Calculated properties

Compound & Space group & Functional & Remark & Result \\
\hline
Cs2AgClF8 & Immm & r²SCAN & - & unit-cell volume (24 atoms) 439.9 Å³ \\
HfAu & P4/nmm & HSE06 & - & unit-cell volume 77.57 Å³; number of formula units Z 2; volume per atom 19.39 Å³ \\
GeBr4 & I-42m & PET-OMat-S+D3(BJ) (machine-learned potential) & - & unit-cell volume (10 atoms) 351.7 Å³ \\
Cs2LiTbCl6 & Fm-3m & r2SCAN+rVV10 & - & unit-cell volume (Z = 4) 1125 Å³; volume per atom 28.13 Å³ \\
CoAlSi & P21/m & r²SCAN & - & unit-cell volume 80.39 Å³; number of atoms in the cell 6; volume per atom 13.40 Å³ \\
NiPd2O3 & P42/mmc & r2SCAN+U & - & unit-cell volume (36 atoms) 430.9 Å³ \\
Sr2MgWO6 & C2/m & r²SCAN & - & unit-cell volume 247.4 Å³; number of formula units Z 2; volume per atom 12.37 Å³ \\
Ge2AsTe3I & R-3m & r2SCAN+D4 & - & unit-cell volume (hexagonal axes) 1220 Å³; number of atoms in the cell 42 \\
Zn2TiSnO6 & R3 & r²SCAN & - & unit-cell volume (hexagonal axes, Z = 3) 321.6 Å³ \\
TiNi2Te3 & P21/m & r2SCAN+D3(BJ) & - & unit-cell volume (Z = 2) 266.1 Å³ \\
orthorhombic KNbO3 & - & PET-OMAD-S+D3(BJ) (machine-learned potential) & - & unit-cell volume (10 atoms) 125.7 Å³; volume per atom 12.57 Å³ \\
chalcopyrite BeGeAs2 & - & r²SCAN & - & unit-cell volume 316.4 Å³; number of atoms in the cell 16 \\
Ag2SeO4 & Fddd & r²SCAN & - & unit-cell volume (Z = 8) 825.4 Å³ \\
Cu4Sn2Se3STe2 & P1 & PBEsol & - & unit-cell volume 284.8 Å³; number of formula units Z 1 \\
CaEuSn4 & P2/m & HISS & doubtful: it relaxed to a cell whose proportions differ from the given one's by over 8% & unit-cell volume 187.8 Å³; number of atoms in the cell 6 \\
TaF5 & Pnma & r2SCAN+rVV10 & - & unit-cell volume (24 atoms) 361.4 Å³ \\
VWCN & R3m & PBEsol & - & unit-cell volume (hexagonal axes) 115.5 Å³; number of formula units Z 3 \\
Ta5Mo4Mn & C2/m & r²SCAN & - & unit-cell volume (Z = 2) 328.0 Å³ \\
VMoF8 & P-1 & r2SCAN+U+rVV10 & - & unit-cell volume 552.8 Å³; number of formula units Z 4 \\
BaSr3Au4Sb4 & C2/m & PBEsol & - & unit-cell volume 671.2 Å³; number of atoms in the cell 24 \\
YbZn2P2 & P-3m1 & PBEsol & - & unit-cell volume 89.14 Å³; number of formula units Z 1 \\
La2PTe & P4/mmm & PBEsol & - & unit-cell volume (Z = 1) 118.7 Å³; volume per atom 29.68 Å³ \\
ScHfTi & Cmcm & r²SCAN & - & unit-cell volume 254.2 Å³; number of formula units Z 4; volume per atom 21.18 Å³ \\
Cd3Zn3Se5Te & P3m1 & r²SCAN & - & unit-cell volume (12 atoms) 321.0 Å³ \\
Sc2Sn & P63/mmc & HSE12+SOC & - & unit-cell volume (Z = 2) 134.7 Å³; volume per atom 22.44 Å³ \\
Fe6Rh2N & P4mm & r²SCAN & - & unit-cell volume (9 atoms) 108.9 Å³ \\
palmierite-type Ba3(PO4)2 & - & r²SCAN & - & unit-cell volume (hexagonal axes) 574.9 Å³; number of atoms in the cell 39 \\
B19 TiAu & Pmma & PBE & - & unit-cell volume (Z = 2) 68.38 Å³; volume per atom 17.10 Å³ \\
Mn4CrO8 & C2/m & r2SCAN+U & - & unit-cell volume (26 atoms) 297.7 Å³ \\
Al4AsO3 & I4/mmm & SevenNet-0 (machine-learned potential) & - & unit-cell volume (Z = 2) 204.4 Å³ \\
CdAlAsTe & R3m & r²SCAN & - & unit-cell volume (hexagonal axes, 12 atoms) 338.8 Å³ \\
Ge3SSeTe & P3m1 & PET-OMAD-S (machine-learned potential) & - & unit-cell volume 134.5 Å³; number of atoms in the cell 6 \\